When Co7Zn (Fm-3m) is calculated with DFT (r2SCAN), the mean Co Bader volume is 11.2 Å3 and the mean Zn Bader volume is 10.9 Å3. When Ba4InSn3 (Pmm2) is calculated with DFT (r2SCAN), the mean Ba Bader volume is 33.4 Å3, the mean In Bader volume is 46.4 Å3 and the mean Sn Bader volume is 48.1 Å3. When CuIrSiS4 (Imma) is calculated with DFT (r2SCAN), the mean Cu Bader volume is 14.0 Å3, the mean Si Bader volume is 6.2 Å3, the mean Ir Bader volume is 15.3 Å3 and the mean S Bader volume is 20.2 Å3. When Bi6SiTe10 (R-3m) is calculated with r2SCAN+rVV10, the mean Bi Bader volume is 27.2 Å3, the mean Si Bader volume is 19.5 Å3 and the mean Te Bader volume is 39.0 Å3. When FeH2Cl2 (Cccm) is calculated with r2SCAN+U+rVV10, the mean Fe Bader volume is 13.4 Å3, the mean H Bader volume is 9.0 Å3 and the mean Cl Bader volume is 31.4 Å3. When CrRu5Ir6 (Cmmm) is calculated with DFT (r2SCAN), the mean Cr Bader volume is 9.1 Å3, the mean Ru Bader volume is 12.9 Å3 and the mean Ir Bader volume is 15.3 Å3. When RbGeClF2 (P21/m) is calculated with r2SCAN+rVV10, the mean Rb Bader volume is 26.9 Å3, the mean Ge Bader volume is 19.0 Å3, the mean Cl Bader volume is 31.1 Å3 and the mean F Bader volume is 17.5 Å3. We ran DFT (r2SCAN) on CaRuIrGe2 (I-4m2) and found that its mean Ca Bader volume is 13.4 Å3, its mean Ru Bader volume is 19.4 Å3, its mean Ir Bader volume is 22.6 Å3 and its mean Ge Bader volume is 17.3 Å3. When La6SbP2Se3 (C2/m) is calculated with r2SCAN+rVV10, the mean La Bader volume is 23.3 Å3, the mean Sb Bader volume is 40.4 Å3, the mean P Bader volume is 33.0 Å3 and the mean Se Bader volume is 34.3 Å3. When NiPtTe2 (P3m1) is calculated with r2SCAN+rVV10, the mean Ni Bader volume is 11.8 Å3, the mean Pt Bader volume is 20.8 Å3 and the mean Te Bader volume is 28.5 Å3. When Cu2Ge (Pnma) is calculated with DFT (r2SCAN), the mean Cu Bader volume is 12.0 Å3 and the mean Ge Bader volume is 15.7 Å3. We ran DFT (r2SCAN) on europium(III) vanadate (EuVO4) (I41/amd) and found that its mean Eu Bader volume is 14.5 Å3, its mean V Bader volume is 7.5 Å3 and its mean O Bader volume is 15.4 Å3.